DFT results

[HSE] Ru2RhAl3 (space group Cmmm, No. 65): wavenumber of the lowest-lying optical phonon at the Brillouin zone centre (negative if imaginary) = 138.0 cm⁻¹
[HSE] BaSrCdMoO6 (space group F-43m, No. 216): wavenumber of the lowest-lying optical phonon at the Brillouin zone centre (negative if imaginary) = -153.3 cm⁻¹
[GFN1-xTB (tight binding)] Pd7Cd (space group Fm-3m, No. 225): wavenumber of the lowest-lying optical phonon at the Brillouin zone centre (negative if imaginary) = 67.89 cm⁻¹
[r²SCAN] MgCdSc8Zr2 (space group I4/mmm, No. 139), +1.6% biaxial strain in the (110) plane: wavenumber of the lowest-lying optical phonon at the Brillouin zone centre (negative if imaginary) = 69.42 cm⁻¹
[r2SCAN+D3(BJ)-ATM] Ca5Se4Te (space group I4/m): wavenumber of the lowest-lying optical phonon at the Brillouin zone centre (negative if imaginary) = 79.58 cm⁻¹, average high-frequency dielectric constant = 5.299, direction-averaged n(0) = 2.302, ne − no = -0.001
[GGA-PBEsol] LiYSeTe (space group P3m1, No. 156): wavenumber of the lowest-lying optical phonon at the Brillouin zone centre (negative if imaginary) = 88.17 cm⁻¹, average high-frequency dielectric constant = 6.699, isotropic average of the lattice thermal conductivity tensor at 300 K = 6.544 W/m-K, 300 K lattice thermal conductivity (LTC) transverse to the c axis = 8.233 W/m-K, c-axis component of the lattice thermal conductivity tensor at 300 K = 3.165 W/m-K, mean phonon thermal conductivity κph at 300 K, excluding phonon-isotope scattering = 6.654 W/m-K
[HSE] Rb4RhO4 (space group C2/m): wavenumber of the lowest-lying optical phonon at the Brillouin zone centre (negative if imaginary) = 71.10 cm⁻¹
[PET-OMat-S (machine-learned potential)] Ba6IrPt (space group R-3, No. 148): wavenumber of the lowest-lying optical phonon at the Brillouin zone centre (negative if imaginary) = 39.47 cm⁻¹
[HSE] elemental ruthenium (Ru) (space group Pm-3n, No. 223): wavenumber of the lowest-lying optical phonon at the Brillouin zone centre (negative if imaginary) = 59.56 cm⁻¹
[GGA-PBEsol] ScPtCo2 (space group P4/mmm, No. 123) (remark: doubtful: it relaxed to a cell whose proportions differ from the given one's by over 8%): wavenumber of the lowest-lying optical phonon at the Brillouin zone centre (negative if imaginary) = 124.3 cm⁻¹
[r²SCAN] LaAg2Al2 (space group I4/mmm, No. 139), -0.75% biaxial strain in the (110) plane: wavenumber of the lowest-lying optical phonon at the Brillouin zone centre (negative if imaginary) = 58.93 cm⁻¹
[HSE] Ni2CuAl3 (space group Cmmm, No. 65), at 20 GPa: wavenumber of the lowest-lying optical phonon at the Brillouin zone centre (negative if imaginary) = 97.59 cm⁻¹
[MACE-MPA-0+D3(BJ) (machine-learned potential)] Ag4Sn2Se3STe2 (space group P1, No. 1): wavenumber of the lowest-lying optical phonon at the Brillouin zone centre (negative if imaginary) = 18.46 cm⁻¹
[MACE-MPA-0 (machine-learned potential)] MgGaAlO4 (space group Imma, No. 74), on the lattice of MgInAlO4: wavenumber of the lowest-lying optical phonon at the Brillouin zone centre (negative if imaginary) = 125.6 cm⁻¹
[HSE06+D3] palladium(IV) oxide (PdO2) (space group R-3m, No. 166): wavenumber of the lowest-lying optical phonon at the Brillouin zone centre (negative if imaginary) = 543.7 cm⁻¹
[PET-OMat-S (machine-learned potential)] Sc2Mg (space group Cmcm, No. 63): wavenumber of the lowest-lying optical phonon at the Brillouin zone centre (negative if imaginary) = 97.29 cm⁻¹
[PET-OMat-S (machine-learned potential)] Ti4MoWAl6 (space group C2/m, No. 12), +1.6% uniaxial strain along [010]: wavenumber of the lowest-lying optical phonon at the Brillouin zone centre (negative if imaginary) = 111.4 cm⁻¹
[r²SCAN] Cu2CdSiSe2Te2 (space group C2, No. 5): wavenumber of the lowest-lying optical phonon at the Brillouin zone centre (negative if imaginary) = 46.40 cm⁻¹
[r²SCAN] CsK2Cl3 (space group P-3m1, No. 164), on the lattice of CsK2Br3: wavenumber of the lowest-lying optical phonon at the Brillouin zone centre (negative if imaginary) = 40.65 cm⁻¹
[GGA-PBEsol] NaYSe2 (space group R-3m, No. 166): wavenumber of the lowest-lying optical phonon at the Brillouin zone centre (negative if imaginary) = 123.1 cm⁻¹, isotropic average of the lattice thermal conductivity tensor at 300 K = 4.047 W/m-K, 300 K lattice thermal conductivity (LTC) transverse to the c axis = 5.186 W/m-K, c-axis component of the lattice thermal conductivity tensor at 300 K = 1.768 W/m-K, mean phonon thermal conductivity κph at 300 K, excluding phonon-isotope scattering = 4.120 W/m-K
[GGA-PBEsol] ordered W0.5Mo0.5Al (space group Pm, No. 6): wavenumber of the lowest-lying optical phonon at the Brillouin zone centre (negative if imaginary) = 122.0 cm⁻¹, λ = 0.468, average distance an electron travels between collisions at 300 K = 5.570 nm
[r²SCAN] In3Al2P4Sb (space group Imm2, No. 44): wavenumber of the lowest-lying optical phonon at the Brillouin zone centre (negative if imaginary) = 45.57 cm⁻¹, isotropic average of the lattice thermal conductivity tensor at 300 K = 19.36 W/m-K, mean phonon thermal conductivity κph at 300 K, excluding phonon-isotope scattering = 19.46 W/m-K
[GGA-PBEsol] NbNS (space group Immm): wavenumber of the lowest-lying optical phonon at the Brillouin zone centre (negative if imaginary) = 126.2 cm⁻¹
[r²SCAN] In3Al2P2As3 (space group Imm2, No. 44), +3% shear strain between [100] and [001]: wavenumber of the lowest-lying optical phonon at the Brillouin zone centre (negative if imaginary) = 48.23 cm⁻¹